Computed values

Q: What does r²SCAN give for cubic gallium chromium sulfide (GaCr4S8) (F-43m, no. 216)?
A: The first-neighbor distance r(Ga–S) is 2.29 Å and the first-neighbor distance r(Cr–S) is 2.34 Å.

Task: estimate the r²SCAN result for a-W70B17Si13 (remark: a learned potential made the glass).
Answer: Kubo-Greenwood resistivity at 300 K 165 micro-ohm cm

Q: What does r²SCAN give for tetragonal radium technetium phosphide (RaTc2P2) (I4/mmm, no. 139)?
A: The ratio of absorption cross-section to particle volume for a small sphere suspended in water at wavelengths of 400 to 700 nm is 19 μm²/μm³ and the ratio of absorption cross-section to particle volume for a small sphere suspended in water at wavelengths of 700 to 1350 nm is 7.6 μm²/μm³.

Task: estimate the HSE06+SOC result for positive charge carriers (holes) in monoclinic RhTeCl (C2/m, no. 12).
Answer: S (900 K, doping 1e+18 cm⁻³) 776 μV/K, S (900 K, doping 1e+19 cm⁻³) 580 μV/K, S (900 K, doping 1e+20 cm⁻³) 383 μV/K and S (900 K, doping 1e+21 cm⁻³) 194 μV/K

Task: estimate the r²SCAN result for monoclinic zirconium nickel arsenide (Zr2NiAs) (P21/m, no. 11).
Answer: number of electrons in occupied 4p states per As atom 3.8 and normalized first moment of the occupied As 4p projected density of states about E_F -4.18 eV

Experiment gives Na2Te (Fm-3m) a formation enthalpy of -351.3 kJ/mol (298 K).
Q: What does r2SCAN+rVV10 give for Na2Te (Fm-3m)?
A: The ΔE_f is -1.10 eV per atom.

Task: estimate the r2SCAN+rVV10 result for non-crystalline 59.6ZnO–24.2In2O3–16.1SnO2 (mol%) (remark: a learned potential made the glass).
Answer: material density 6.42 g/cm³

Task: estimate the PET-OMat-S (machine-learned potential) result for LiYPdSn (F-43m).
Answer: lowest optical phonon frequency at Γ (imaginary shown as negative) 120.7 cm-1, isotropic average of the lattice thermal conductivity tensor at 300 K 3.722 W m-1 K-1 and Tr(κ_L)/3 at 300 K with zero isotopic mass variance 3.871 W m-1 K-1

Task: estimate the r2SCAN+U shifted to the HSE06 gap result for Ni2GeF8 (C2/m).
Answer: n(0) 1.53, high-frequency dielectric constant ε_∞ 2.33, optical constant n at 589 nm 1.54, optical birefringence (λ → ∞) 0.016, 589 nm birefringence 0.016 and constringence 70

Q: What does QSGW give for cubic Li6PO5I (F-43m, no. 216)?
A: The computed energy band gap is 9.13 eV.

Task: estimate the r2SCAN+rVV10 with HSE06 band edges result for a BaPd(010) (Cmcm)/BP(110) (F-43m) Schottky contact (remark: this method failed a lab check: a barrier's change between two metals on one substrate).
Answer: Φ_Bn 0.910 eV and Φ_Bp 1.04 eV

Q: What does r2SCAN, against HSE06's band edges give for Mg at an interstitial site (Mg_i) in triclinic lanthanum bismuth oxide (La4Bi2O9) (P1, no. 1)?
A: The donor depth below E_c is 1.21 eV and the distance of the deepest charge transition level from the closer band edge is 1.78 eV.

Task: estimate the r²SCAN result for MgTiRhIn (P4mm).
Answer: unscreened Drude plasma energy 2.18 eV, minimum principal-axis bare plasma energy ħω_p,min 2.05 eV, ħω of the lowest plasmon 11.71 eV, solar absorptance α_s (opaque) 43 %, T_lum (film thickness 10 nm) 20 % and spectral width of the indefinite-permittivity range 0.00 eV

Q: What does r2SCAN+rVV10 give for tetragonal Tl5S2Br (I4/mcm, no. 140)?
A: The DOS-weighted average of E − E_VBM over occupied Br 4p states is -3.23 eV.

Q: What does r²SCAN give for monoclinic CaCrAl11 intermetallic (C2/m, no. 12)?
A: The mean atoms-in-molecules (AIM) charge on Ca is 1.33 e, the mean atoms-in-molecules (AIM) charge on Cr is -0.68 e and the mean atoms-in-molecules (AIM) charge on Al is -0.06 e.

Task: estimate the r²SCAN result for LaPd5Sb (R-3).
Answer: cell volume per atom 18.6 A^3/atom